Calculated properties

crystal & symmetry & theory & result \\
\hline
MgAu$_3$In & P2$_1$/m & r²SCAN & plasma frequency 6.01 eV; r.m.s. Fermi speed 9.56 ×10⁵ m/s; ρ$_0$ × λ 13.8 ×10⁻¹⁶ Ω m²; smallest intraband plasma frequency 4.71 eV; highest plasma frequency ω$_p$ in any direction 6.72 eV; ρ × λ (best axis) 11.8 ×10⁻¹⁶ Ω m² \\
Mg5RhAu4 & P4/mmm & r²SCAN & plasma frequency 6.44 eV; r.m.s. Fermi speed 9.77 ×10⁵ m/s; ρ$_0$ × λ 12.5 ×10⁻¹⁶ Ω m²; smallest intraband plasma frequency 5.45 eV; highest plasma frequency ω$_p$ in any direction 6.89 eV; ρ × λ (best axis) 11.2 ×10⁻¹⁶ Ω m² \\
CoNi$_{14}$Ga & Amm2 & r²SCAN & plasma frequency 4.94 eV; r.m.s. Fermi speed 2.99 ×10⁵ m/s; ρ$_0$ × λ 8.52 ×10⁻¹⁶ Ω m²; smallest intraband plasma frequency 4.59 eV; highest plasma frequency ω$_p$ in any direction 5.12 eV; ρ × λ (best axis) 7.43 ×10⁻¹⁶ Ω m² \\
TiNb$_3$Mo$_4$ & Pmmm & r²SCAN & plasma frequency 6.90 eV; r.m.s. Fermi speed 5.66 ×10⁵ m/s; ρ$_0$ × λ 6.69 ×10⁻¹⁶ Ω m²; smallest intraband plasma frequency 6.06 eV; highest plasma frequency ω$_p$ in any direction 7.76 eV; ρ × λ (best axis) 5.39 ×10⁻¹⁶ Ω m² \\
LiCu2Si & Fm-3m & r²SCAN & plasma frequency 7.78 eV; r.m.s. Fermi speed 11.1 ×10⁵ m/s; ρ$_0$ × λ 9.11 ×10⁻¹⁶ Ω m² \\
Pd$_9$Au$_2$In & P4/mmm & r²SCAN & plasma frequency 4.94 eV; r.m.s. Fermi speed 3.80 ×10⁵ m/s; ρ$_0$ × λ 9.78 ×10⁻¹⁶ Ω m²; smallest intraband plasma frequency 4.44 eV; highest plasma frequency ω$_p$ in any direction 5.17 eV; ρ × λ (best axis) 9.36 ×10⁻¹⁶ Ω m² \\
Ba$_3$Zn$_3$Si$_2$ & Cmcm & r²SCAN & plasma frequency 1.83 eV; r.m.s. Fermi speed 2.63 ×10⁵ m/s; ρ$_0$ × λ 41.7 ×10⁻¹⁶ Ω m²; smallest intraband plasma frequency 1.36 eV; highest plasma frequency ω$_p$ in any direction 2.11 eV; ρ × λ (best axis) 30.9 ×10⁻¹⁶ Ω m² \\
Nd$_3$Ga & Pm$\bar{3}$m & r²SCAN & plasma frequency 4.08 eV; r.m.s. Fermi speed 3.67 ×10⁵ m/s; ρ$_0$ × λ 12.0 ×10⁻¹⁶ Ω m² \\
MgZr$_4$Zn$_3$ & P4/mmm & r²SCAN & plasma frequency 2.07 eV; r.m.s. Fermi speed 3.73 ×10⁵ m/s; ρ$_0$ × λ 44.6 ×10⁻¹⁶ Ω m²; smallest intraband plasma frequency 2.06 eV; highest plasma frequency ω$_p$ in any direction 2.08 eV; ρ × λ (best axis) 44.1 ×10⁻¹⁶ Ω m² \\
Sr2PdAs3 & Fmmm & r²SCAN+rVV10 & plasma frequency 3.01 eV; r.m.s. Fermi speed 4.42 ×10⁵ m/s; ρ$_0$ × λ 28.5 ×10⁻¹⁶ Ω m²; smallest intraband plasma frequency 1.47 eV; highest plasma frequency ω$_p$ in any direction 4.52 eV; ρ × λ (best axis) 14.8 ×10⁻¹⁶ Ω m² \\
Y$_3$MgIr$_2$ & P4/mmm & r²SCAN & plasma frequency 4.47 eV; r.m.s. Fermi speed 6.04 ×10⁵ m/s; ρ$_0$ × λ 15.9 ×10⁻¹⁶ Ω m²; smallest intraband plasma frequency 3.23 eV; highest plasma frequency ω$_p$ in any direction 4.97 eV; ρ × λ (best axis) 13.6 ×10⁻¹⁶ Ω m² \\
BaPdAuSn$_2$ & P4/nmm & r²SCAN & plasma frequency 4.77 eV; r.m.s. Fermi speed 6.80 ×10⁵ m/s; ρ$_0$ × λ 15.3 ×10⁻¹⁶ Ω m²; smallest intraband plasma frequency 3.27 eV; highest plasma frequency ω$_p$ in any direction 5.37 eV; ρ × λ (best axis) 12.2 ×10⁻¹⁶ Ω m² \\
SrIrGa$_6$ & P4/mmm & r²SCAN & plasma frequency 5.16 eV; r.m.s. Fermi speed 7.88 ×10⁵ m/s; ρ$_0$ × λ 15.4 ×10⁻¹⁶ Ω m²; smallest intraband plasma frequency 4.02 eV; highest plasma frequency ω$_p$ in any direction 5.64 eV; ρ × λ (best axis) 12.9 ×10⁻¹⁶ Ω m² \\
Cu2AuAlSe4 & I-42m & r²SCAN & plasma frequency 2.94 eV; r.m.s. Fermi speed 2.95 ×10⁵ m/s; ρ$_0$ × λ 19.9 ×10⁻¹⁶ Ω m²; smallest intraband plasma frequency 2.90 eV; highest plasma frequency ω$_p$ in any direction 2.95 eV; ρ × λ (best axis) 19.2 ×10⁻¹⁶ Ω m² \\
Ba$_2$Pt$_3$Zn$_5$ & Ibam & r²SCAN & plasma frequency 3.24 eV; r.m.s. Fermi speed 4.66 ×10⁵ m/s; ρ$_0$ × λ 23.8 ×10⁻¹⁶ Ω m²; smallest intraband plasma frequency 2.88 eV; highest plasma frequency ω$_p$ in any direction 3.48 eV; ρ × λ (best axis) 20.4 ×10⁻¹⁶ Ω m² \\
Zr3RuRh2 & P4/mmm & r²SCAN & plasma frequency 5.42 eV; r.m.s. Fermi speed 5.05 ×10⁵ m/s; ρ$_0$ × λ 8.94 ×10⁻¹⁶ Ω m²; smallest intraband plasma frequency 5.40 eV; highest plasma frequency ω$_p$ in any direction 5.45 eV; ρ × λ (best axis) 8.80 ×10⁻¹⁶ Ω m² \\
Mg5RhAg4 & P4/mmm & r²SCAN & plasma frequency 6.67 eV; r.m.s. Fermi speed 10.1 ×10⁵ m/s; ρ$_0$ × λ 11.7 ×10⁻¹⁶ Ω m²; smallest intraband plasma frequency 6.45 eV; highest plasma frequency ω$_p$ in any direction 6.77 eV; ρ × λ (best axis) 11.4 ×10⁻¹⁶ Ω m² \\
NiPd2Al3 & P4/mmm & r²SCAN & plasma frequency 7.25 eV; r.m.s. Fermi speed 9.03 ×10⁵ m/s; ρ$_0$ × λ 8.68 ×10⁻¹⁶ Ω m²; smallest intraband plasma frequency 6.77 eV; highest plasma frequency ω$_p$ in any direction 7.47 eV; ρ × λ (best axis) 8.08 ×10⁻¹⁶ Ω m² \\
Hf5NbZn4 & P4/mmm & r²SCAN & plasma frequency 3.48 eV; r.m.s. Fermi speed 3.57 ×10⁵ m/s; ρ$_0$ × λ 15.8 ×10⁻¹⁶ Ω m²; smallest intraband plasma frequency 1.66 eV; highest plasma frequency ω$_p$ in any direction 4.10 eV; ρ × λ (best axis) 11.8 ×10⁻¹⁶ Ω m² \\
CrP$_4$O$_{12}$ & C2/c & r²SCAN+U & plasma frequency 0.42 eV; r.m.s. Fermi speed 1.28 ×10⁵ m/s; ρ$_0$ × λ 395 ×10⁻¹⁶ Ω m²; smallest intraband plasma frequency 0.12 eV; highest plasma frequency ω$_p$ in any direction 0.70 eV; ρ × λ (best axis) 149 ×10⁻¹⁶ Ω m² \\
HfCoPd$_2$ & P4/mmm & r²SCAN & plasma frequency 2.80 eV; r.m.s. Fermi speed 3.61 ×10⁵ m/s; ρ$_0$ × λ 28.3 ×10⁻¹⁶ Ω m²; smallest intraband plasma frequency 2.28 eV; highest plasma frequency ω$_p$ in any direction 3.02 eV; ρ × λ (best axis) 22.4 ×10⁻¹⁶ Ω m² \\
Ca5YPd6 & Cmmm & r²SCAN & plasma frequency 4.28 eV; r.m.s. Fermi speed 7.81 ×10⁵ m/s; ρ$_0$ × λ 22.7 ×10⁻¹⁶ Ω m²; smallest intraband plasma frequency 4.12 eV; highest plasma frequency ω$_p$ in any direction 4.42 eV; ρ × λ (best axis) 21.5 ×10⁻¹⁶ Ω m² \\
Fe5AlSi4 & P4/mmm & r²SCAN & plasma frequency 4.02 eV; r.m.s. Fermi speed 5.83 ×10⁵ m/s; ρ$_0$ × λ 19.1 ×10⁻¹⁶ Ω m²; smallest intraband plasma frequency 3.20 eV; highest plasma frequency ω$_p$ in any direction 4.38 eV; ρ × λ (best axis) 16.3 ×10⁻¹⁶ Ω m² \\
RhPt$_3$Ga$_2$ & Pmc2$_1$ & r²SCAN & plasma frequency 3.29 eV; r.m.s. Fermi speed 3.86 ×10⁵ m/s; ρ$_0$ × λ 19.2 ×10⁻¹⁶ Ω m²; smallest intraband plasma frequency 2.81 eV; highest plasma frequency ω$_p$ in any direction 4.05 eV; ρ × λ (best axis) 13.6 ×10⁻¹⁶ Ω m² \\
AlB2-type MoB$_2$ & - & r²SCAN & plasma frequency 8.46 eV; r.m.s. Fermi speed 6.96 ×10⁵ m/s; ρ$_0$ × λ 5.14 ×10⁻¹⁶ Ω m²; smallest intraband plasma frequency 8.13 eV; highest plasma frequency ω$_p$ in any direction 9.08 eV; ρ × λ (best axis) 4.54 ×10⁻¹⁶ Ω m² \\
LaSc$_2$Pd & P4/mmm & r²SCAN & plasma frequency 3.49 eV; r.m.s. Fermi speed 4.66 ×10⁵ m/s; ρ$_0$ × λ 19.4 ×10⁻¹⁶ Ω m²; smallest intraband plasma frequency 1.92 eV; highest plasma frequency ω$_p$ in any direction 4.06 eV; ρ × λ (best axis) 14.6 ×10⁻¹⁶ Ω m² \\
CaAu4ZnIn2 & R-3m & r²SCAN & plasma frequency 6.35 eV; r.m.s. Fermi speed 10.3 ×10⁵ m/s; ρ$_0$ × λ 12.8 ×10⁻¹⁶ Ω m²; smallest intraband plasma frequency 4.74 eV; highest plasma frequency ω$_p$ in any direction 7.02 eV; ρ × λ (best axis) 10.7 ×10⁻¹⁶ Ω m² \\
SrIrIn$_4$ & Pmma & r²SCAN & plasma frequency 3.35 eV; r.m.s. Fermi speed 6.72 ×10⁵ m/s; ρ$_0$ × λ 31.1 ×10⁻¹⁶ Ω m²; smallest intraband plasma frequency 2.74 eV; highest plasma frequency ω$_p$ in any direction 4.15 eV; ρ × λ (best axis) 20.7 ×10⁻¹⁶ Ω m² \\
MoMn$_2$PtN & P4/mmm & r²SCAN & plasma frequency 5.15 eV; r.m.s. Fermi speed 4.29 ×10⁵ m/s; ρ$_0$ × λ 8.86 ×10⁻¹⁶ Ω m²; smallest intraband plasma frequency 5.01 eV; highest plasma frequency ω$_p$ in any direction 5.22 eV; ρ × λ (best axis) 8.80 ×10⁻¹⁶ Ω m² \\
Y$_3$AgAu$_2$ & P4/mmm & r²SCAN & plasma frequency 5.11 eV; r.m.s. Fermi speed 6.62 ×10⁵ m/s; ρ$_0$ × λ 12.9 ×10⁻¹⁶ Ω m²; smallest intraband plasma frequency 4.89 eV; highest plasma frequency ω$_p$ in any direction 5.21 eV; ρ × λ (best axis) 12.3 ×10⁻¹⁶ Ω m² \\
Ca4Cu5P6 & Cmcm & r²SCAN & plasma frequency 2.47 eV; r.m.s. Fermi speed 3.18 ×10⁵ m/s; ρ$_0$ × λ 28.1 ×10⁻¹⁶ Ω m²; smallest intraband plasma frequency 1.34 eV; highest plasma frequency ω$_p$ in any direction 3.78 eV; ρ × λ (best axis) 12.7 ×10⁻¹⁶ Ω m² \\
Sc8CoZn3 & P63mc & r²SCAN & plasma frequency 1.24 eV; r.m.s. Fermi speed 1.17 ×10⁵ m/s; ρ$_0$ × λ 43.3 ×10⁻¹⁶ Ω m²; smallest intraband plasma frequency 1.22 eV; highest plasma frequency ω$_p$ in any direction 1.27 eV; ρ × λ (best axis) 35.8 ×10⁻¹⁶ Ω m² \\